Computed values

NbWO5Cl (space group Pm, #6)
functional: r²SCAN+rVV10
cell volume V (Z = 1): 125.3 Å³

Hf6Ni16Ge7 (space group Fm-3m)
functional: r2SCAN
cell volume V: 1522 Å³
number of atoms in the cell: 116
volume per atom: 13.12 Å³

Mn4Nb2O9 (space group P-3c1, #165)
functional: PBEsol
unit cell volume: 334.8 Å³
number of atoms in the cell: 30

Sc4AgZn (space group P4/mmm, #123)
functional: r²SCAN+SOC
volume of the conventional unit cell: 128.3 Å³
number of formula units Z: 1

ZrTi2S6 (space group P21/m, #11)
functional: r²SCAN+rVV10
cell volume V: 368.8 Å³
number of atoms in the cell: 18
volume per atom: 20.49 Å³

Cu3CdNi4V16O48 (space group C2, #5)
functional: HSE06
unit cell volume (144 atoms): 1934 Å³

Ti2Ta3 (space group C2/m)
functional: PBEsol
conventional cell volume: 172.0 Å³
number of formula units Z: 2

Y4Pt3Zn (space group Imm2)
functional: r2SCAN
unit cell volume (16 atoms): 361.8 Å³